DFT results

chalcopyrite CuSe2Tl was studied in DFT-r2SCAN, where its thallium 6s density of states at the Fermi energy per eV per thallium atom equals 0.001, its thallium 6p density of states at the Fermi energy per eV per thallium atom equals 0.001, its copper 3d density of states at the Fermi energy per eV per copper atom equals 0.038 and its selenium 4p density of states at the Fermi energy per eV per selenium atom equals 0.030.
Cu4Si4Tb3 (Immm) was studied in DFT-r2SCAN, where its terbium 5d density of states at the Fermi energy per eV per terbium atom equals 0.32, its copper 3d density of states at the Fermi energy per eV per copper atom equals 0.085 and its silicon 3p density of states at the Fermi energy per eV per silicon atom equals 0.17.
In3Pd13 (Amm2) was studied in DFT-r2SCAN, where its palladium 4d density of states at the Fermi energy per eV per palladium atom equals 0.52, its indium 5s density of states at the Fermi energy per eV per indium atom equals 0.11 and its indium 5p density of states at the Fermi energy per eV per indium atom equals 0.22.
Ga2O9Sr3Ta (P-3m1) was studied in DFT-r2SCAN, where its strontium 4d density of states at the Fermi energy per eV per strontium atom equals 0.023, its gallium 4s density of states at the Fermi energy per eV per gallium atom equals 0.001, its gallium 4p density of states at the Fermi energy per eV per gallium atom equals 0.004, its tantalum 5d density of states at the Fermi energy per eV per tantalum atom equals 0.003 and its oxygen 2p density of states at the Fermi energy per eV per oxygen atom equals 0.32.
Within DFT-r2SCAN, SnZr3 (Pm-3m) is found to have a zirconium 4d density of states at the Fermi energy per eV per zirconium atom of 1.07, a tin 5s density of states at the Fermi energy per eV per tin atom of 0.017 and a tin 5p density of states at the Fermi energy per eV per tin atom of 0.35.
Within DFT-r2SCAN, PdPt4Sb3Sr2 (P-4m2) is found to have a strontium 4d density of states at the Fermi energy per eV per strontium atom of 0.34, a palladium 4d density of states at the Fermi energy per eV per palladium atom of 0.66, a platinum 5d density of states at the Fermi energy per eV per platinum atom of 0.38, an antimony 5s density of states at the Fermi energy per eV per antimony atom of 0.043 and an antimony 5p density of states at the Fermi energy per eV per antimony atom of 0.48.
AgInTiTe3 (P21/m) was studied in r2SCAN+rVV10, where its silver 4d density of states at the Fermi energy per eV per silver atom equals 0.005, its indium 5s density of states at the Fermi energy per eV per indium atom equals 0.017, its indium 5p density of states at the Fermi energy per eV per indium atom equals 0.016, its titanium 3d density of states at the Fermi energy per eV per titanium atom equals 0.43, its tellurium 5s density of states at the Fermi energy per eV per tellurium atom equals 0.002 and its tellurium 5p density of states at the Fermi energy per eV per tellurium atom equals 0.027.
Cu2I6Np (C2/m) was studied in r2SCAN+U+rVV10, where its copper 3d density of states at the Fermi energy per eV per copper atom equals 0.27, its neptunium 6d density of states at the Fermi energy per eV per neptunium atom equals 0.013, its neptunium 5f density of states at the Fermi energy per eV per neptunium atom equals 1.75 and its iodine 5p density of states at the Fermi energy per eV per iodine atom equals 0.31.
Within DFT-r2SCAN, PTi (P6_3/mmc) is found to have a titanium 3d density of states at the Fermi energy per eV per titanium atom of 1.33 and a phosphorus 3p density of states at the Fermi energy per eV per phosphorus atom of 0.056.
MoNiRh2 (Pmmn) was studied in DFT-r2SCAN, where its molybdenum 4d density of states at the Fermi energy per eV per molybdenum atom equals 0.58, its nickel 3d density of states at the Fermi energy per eV per nickel atom equals 0.88 and its rhodium 4d density of states at the Fermi energy per eV per rhodium atom equals 0.58.
Au2GdIn3PtY2 (Amm2) was studied in DFT-r2SCAN, where its gadolinium 5d density of states at the Fermi energy per eV per gadolinium atom equals 0.56, its gadolinium 4f density of states at the Fermi energy per eV per gadolinium atom equals 0.031, its yttrium 4d density of states at the Fermi energy per eV per yttrium atom equals 0.57, its platinum 5d density of states at the Fermi energy per eV per platinum atom equals 0.14, its gold 5d density of states at the Fermi energy per eV per gold atom equals 0.053 and its indium 5s density of states at the Fermi energy per eV per indium atom equals 0.024.
Fe6Hf5Ti (Immm) was studied in DFT-r2SCAN, where its hafnium 5d density of states at the Fermi energy per eV per hafnium atom equals 0.20, its titanium 3d density of states at the Fermi energy per eV per titanium atom equals 0.27 and its iron 3d density of states at the Fermi energy per eV per iron atom equals 0.38.
Within DFT-r2SCAN, Cu2RuSc (P4/mmm) is found to have a scandium 3d density of states at the Fermi energy per eV per scandium atom of 0.36, a ruthenium 4d density of states at the Fermi energy per eV per ruthenium atom of 0.98 and a copper 3d density of states at the Fermi energy per eV per copper atom of 0.12.
Within DFT-r2SCAN, AgLa2Rh2 (Immm) is found to have a lanthanum 5d density of states at the Fermi energy per eV per lanthanum atom of 0.72, a lanthanum 4f density of states at the Fermi energy per eV per lanthanum atom of 0.067, a rhodium 4d density of states at the Fermi energy per eV per rhodium atom of 0.35 and a silver 4d density of states at the Fermi energy per eV per silver atom of 0.070.
AuSb4 (P21/c) was studied in r2SCAN+rVV10, where its gold 5d density of states at the Fermi energy per eV per gold atom equals 0.15, its antimony 5s density of states at the Fermi energy per eV per antimony atom equals 0.056 and its antimony 5p density of states at the Fermi energy per eV per antimony atom equals 0.34.
Ca2Pd6Sn (C2/m) was studied in DFT-r2SCAN, where its calcium 3d density of states at the Fermi energy per eV per calcium atom equals 0.14, its palladium 4d density of states at the Fermi energy per eV per palladium atom equals 0.17, its tin 5s density of states at the Fermi energy per eV per tin atom equals 0.043 and its tin 5p density of states at the Fermi energy per eV per tin atom equals 0.35.
Within DFT-r2SCAN, B2GaIr5Y2 (P4/mbm) is found to have an yttrium 4d density of states at the Fermi energy per eV per yttrium atom of 0.17, an iridium 5d density of states at the Fermi energy per eV per iridium atom of 0.24, a gallium 4s density of states at the Fermi energy per eV per gallium atom of 0.015, a gallium 4p density of states at the Fermi energy per eV per gallium atom of 0.068 and a boron 2p density of states at the Fermi energy per eV per boron atom of 0.081.
MnFeZn2 (I4/mmm) was studied in DFT-r2SCAN, where its manganese 3d density of states at the Fermi energy per eV per manganese atom equals 0.47, its iron 3d density of states at the Fermi energy per eV per iron atom equals 0.93 and its zinc 3d density of states at the Fermi energy per eV per zinc atom equals 0.013.
Within DFT-r2SCAN, AuPt5V4 (P4/mmm) is found to have a vanadium 3d density of states at the Fermi energy per eV per vanadium atom of 1.04, a platinum 5d density of states at the Fermi energy per eV per platinum atom of 0.24 and a gold 5d density of states at the Fermi energy per eV per gold atom of 0.16.
Within DFT-r2SCAN, Sc4AuAsSe2 (P2/m) is found to have a scandium 3d density of states at the Fermi energy per eV per scandium atom of 0.89, a gold 5d density of states at the Fermi energy per eV per gold atom of 0.054, an arsenic 4s density of states at the Fermi energy per eV per arsenic atom of 0.004, an arsenic 4p density of states at the Fermi energy per eV per arsenic atom of 0.073 and a selenium 4p density of states at the Fermi energy per eV per selenium atom of 0.071.
Within DFT-r2SCAN, C6Ga2Mn21 (C2) is found to have a manganese 3d density of states at the Fermi energy per eV per manganese atom of 0.59, a gallium 4s density of states at the Fermi energy per eV per gallium atom of 0.030, a gallium 4p density of states at the Fermi energy per eV per gallium atom of 0.29 and a carbon 2p density of states at the Fermi energy per eV per carbon atom of 0.11.
Cu2Zn (I4_1/amd) was studied in DFT-r2SCAN, where its copper 3d density of states at the Fermi energy per eV per copper atom equals 0.090 and its zinc 3d density of states at the Fermi energy per eV per zinc atom equals 0.007.
Within DFT-r2SCAN, Ag2CuZn6 (Cmmm) is found to have a copper 3d density of states at the Fermi energy per eV per copper atom of 0.056, a silver 4d density of states at the Fermi energy per eV per silver atom of 0.041 and a zinc 3d density of states at the Fermi energy per eV per zinc atom of 0.005.
RhPt6Sb (P4/mmm) was studied in DFT-r2SCAN, where its rhodium 4d density of states at the Fermi energy per eV per rhodium atom equals 1.98, its platinum 5d density of states at the Fermi energy per eV per platinum atom equals 0.87, its antimony 5s density of states at the Fermi energy per eV per antimony atom equals 0.17 and its antimony 5p density of states at the Fermi energy per eV per antimony atom equals 0.24.